Calculated properties

Formula & Symmetry & Theory & Result \\
\hline
ReAg & Cmmm, orthorhombic & vdW-DF2 & unit cell volume (4 atoms) 70.51 Å³ \\
Pd6Au2Al & P4_2/mnm, tetragonal & DFT-r2SCAN & unit cell volume 275.9 Å³; number of formula units Z 2 \\